DFT results

r2SCAN with HSE06 band edges predicts that substitutional Li on the Sr site in orthorhombic ScCuSrSe2S (space group Cmcm) (defect formation energy minimized over growth conditions) has a formation energy for EF in the middle of the band gap of 0.23 eV. r2SCAN+U gives triclinic FeP4O11 (iron(II) ultraphosphate) (space group P-1) a ⟨V_Bader⟩(Fe) of 9.7 Å3, a ⟨V_Bader⟩(P) of 2.9 Å3 and a ⟨V_Bader⟩(O) of 16.4 Å3. DFT-r2SCAN predicts that monoclinic WTi2CoN5 (space group Cm) has a volumetric mass density of 7.40 g/cm³, a cohesive energy of 6.08 eV per atom and a DOS at the Fermi level of 0.14 per eV per atom. rev-vdW-DF2 predicts that monoclinic ordered Sn0.75Si0.25SSe (space group P2/m) has a conduction-band effective mass of 0.34 m_e. DFT-r2SCAN predicts that monoclinic NbTi2Sc3N6 (space group C2/m) has a second-order elastic constant C46 of 19.6 GPa. r2SCAN+rVV10 gives rhombohedral CuPtSr2 (space group R3m) a L* value of 69, a redness (a*) of 5, a b* of 6 and a CIE 1976 a,b chroma of 8. r2SCAN+D3(BJ) predicts that rhombohedral C4Cl3CoO4Si (space group R3) has a V/N of 18.8 Å^3/atom. SevenNet-l3i5 (machine-learned potential) gives tetragonal MoTa8 (space group I4/mmm) a heat of formation of -0.03 eV per atom. DFT-HSE06 gives Pd vacancy in La2Pd2O5 (space group P42/m) (remark: further charges may be stable) a (−2/−1) level relative to the valence band maximum of 0.75 eV and a (−2/−1) level's depth below the conduction band minimum of 2.12 eV. DFT-PBEsol predicts that the (10-12) surface of Ta4AlC3 (space group P63/mmc) has a work function Φ of 3.89 eV. r2SCAN+U predicts that rhombohedral In2NiPbO6 (space group R3) has a V/N of 12.4 Å^3/atom. DFT-r2SCAN gives a tetragonal ordered Ga0.75Al0.25P(211) slab (space group I-42m) a surface energy per unit area of 1.12 J/m2. DFT-r2SCAN predicts that hexagonal Al5Nb (space group P6_322) has a modulus of rigidity (G) of 53.1 GPa, a Young's modulus of 139 GPa, a Poisson ratio of 0.30, a volumetric mass density of 3.93 g/cm³, a bulk modulus (K) of 117 GPa and a universal anisotropy index (5G_V/GR + KV/KR − 6) of 0.67. DFT-HSE06 gives Mg3PN (space group Pm-3m) a calculated electronic band gap of 2.50 eV. r2SCAN+U shifted to the HSE06 gap gives NaNiIrO4 (space group Imma) a calculated blueshift of the absorption onset from the bandgap of 0.01 eV, a threshold energy for direct absorption of 10 per micrometer of 1.64 eV, a coefficient of direct absorption for 589 nm light of 30 per μm and a photovoltaic efficiency limit of a 0.5 μm film from direct optical transitions of 31.0 %. r2SCAN+SOC gives orthorhombic PtIrVNb (space group Pmmm) a μ_orb of V (spins ∥ c) of 0.007 Bohr magnetons and a μ_orb of V (spins ∥ b) of 0.002 Bohr magnetons.